When a-Ge20Te21Se59 (at.%) is calculated with r2SCAN with HSE06's shift (remark: a learned potential made the glass), the n(1550 nm) is 2.816.
When Ho2Se3 (diholmium triselenide) (Fddd) is calculated with r2SCAN and r2SCAN+rVV10, the static εr is 15.5.
We ran DFT-r2SCAN on Ag2Zn4Al (R-3m) and found that its enthalpy of formation is 0.08 eV atom⁻¹.
When the Zr(3d) photoemission peak of ordered Zr0.5Ti0.5O2 (P2/c) (reference: zirconium, in space group 194) is calculated with DFT-r2SCAN, the binding energy with respect to the top of the valence band is 179.77 eV, the ΔBE is 0.97 eV, the core-level binding energy shift due to initial-state effects is -0.96 eV and the final-state contribution to the core-level shift is 1.93 eV.
We ran DFT-r2SCAN on SrTcPH (P4/nmm) and found that its V/N is 17.4 Å³ per atom.
We ran r2SCAN+rVV10 on C6H16N2S4W (P-1) and found that its energy separation between the two highest valence bands is 0.02 eV.
We ran r2SCAN+rVV10 on ZrSe2 (zirconium(IV) selenide) (P6_3mc) (for T = 600 K) and found that its median mean free path (MFP) of heat-conducting phonons is 22 nm, its median vg (heat carriers) is 2.6 km s⁻¹ and its median τph (heat carriers) is 6.0 ps.
When TaPt12Sn3 (P4/mmm) is calculated with DFT-r2SCAN, the reflectance at a wavelength of 450 nm is 58 %, the reflectance at a wavelength of 550 nm is 61 %, the reflectance at a wavelength of 633 nm is 58 % and the reflectance at a wavelength of 650 nm is 59 %.
We ran DFT-r2SCAN on AgZn7 (Fm-3m) and found that its average volume of silver atoms by Bader partitioning is 17.4 Å^3 and its average volume of zinc atoms by Bader partitioning is 14.1 Å^3.
We ran DFT-r2SCAN on Ta2VRe2 (Cmcm) and found that its D_calc is 16.69 g/cm³, its formation energy with respect to competing phases is 43 meV/atom, its atomization energy per atom is 7.45 eV atom⁻¹ and its Fermi-level density of states is 0.27 per eV per atom.
We ran EAM (force field) on TaCu2 (Fmmm) (remark: doubtful: it relaxed to a cell whose proportions differ from the given one's by over 8%) and found that its elastic-constant Debye temperature TD is 258.6 K.
When MnAuBr6 (C2/m) is calculated with r2SCAN+U+rVV10 shifted to the HSE06 gap, the refractive index for 589 nm light polarised at an angle of 31° to the a-axis is 1.75, the refractive index for 589 nm light polarised parallel to the b-axis is 3.63 and the principal index of refraction at λ = 589 nm with vibration direction 20° from c is 3.85.
When ordered Ba1.75Sr1.25MoN4 (P2_1) is calculated with DFT-r2SCAN, the Mo–N nearest-neighbor distance is 1.86 Å, the Sr–N nearest-neighbor distance is 2.54 Å and the Ba–N nearest-neighbor distance is 2.68 Å.
We ran DFT-PBEsol on CaRh3GaGe (P-6m2) and found that its V/N is 16.8 Å³ per atom.
When Ni3VO4(AsO4) (C2/m) is calculated with r2SCAN+U, the ratio of bulk to shear moduli (K/G) is 2.00, the P-wave velocity VP is 6.87 km s⁻¹, the vt is 3.76 km s⁻¹, the Debye velocity is 4.19 km s⁻¹, the Debye temperature TD is 568 K and the minimum lattice thermal conductivity is 1.7 W m-1 K-1.
When Rb3In(OH)6 (R-3c) is calculated with DFT-r2SCAN, the unsigned quadrupole coupling constant (QCC) of In is 45.0 MHz, the In NQR frequency ν_NQR (highest line) is 7.50 MHz, the oxygen electric field gradient (Vzz) is 13.5 ×10²¹ V/m², the O quadrupolar asymmetry parameter ηQ is 0.39, the unsigned quadrupole coupling constant (QCC) of O is 8.34 MHz and the O NQR frequency ν_NQR (highest line) is 2.43 MHz.
When AlB2(10-12)/As2O5(100) is calculated with r2SCAN+rVV10 (remark: this method failed a lab check: work of separation), the interfacial work of separation is 5.17 J m-2.
We ran DFT-r2SCAN on Ca3N2 (C2/m) and found that its shear modulus is 35 GPa and its E-modulus is 91 GPa.
When Fe2IrZn (P4/mmm) is calculated with DFT-r2SCAN, the hyperbolic spectral bandwidth Δ(ħω) is 0.00 eV and the absorptive part ε2 of the interband dielectric function averaged from 800 to 2500 nm is 34.
When Sr2SeS (R-3m) is calculated with r2SCAN+rVV10 shifted to the HSE06 gap, the n⊥c (λ = 589 nm) is 2.21 and the c-axis refractive index at 589 nm is 2.22.
We ran strained cells' levels (r2SCAN, without spin-orbit coupling) on ScSbS3 (Pnma) (temperature: 900, bands: hse06, carriers: holes, doping: 19) and found that its hole deformation potential Ξh is 1.5 eV.
We ran DFT-r2SCAN on NiRhSn2 (Pnnm) and found that its plasma frequency is 5.72 eV, its root-mean-square Fermi velocity is 7.22 ×10⁵ m/s, its ρ0λ product is 11.3 ×10⁻¹⁶ Ω m², its minimum unscreened plasma frequency is 4.12 eV, its plasma frequency along the direction where it is highest is 6.50 eV and its ρλ product along the best axis is 9.03 ×10⁻¹⁶ Ω m².
We ran DFT (LDA) on MnTa19Nb4S16 (Pm) and found that its bulk modulus B is 144 GPa.
We ran DFT-r2SCAN on BiCoSe2 (R-3m) and found that its real part of the relative permittivity at 633 nm is 2.4 and its ε2 at 633 nm is 18.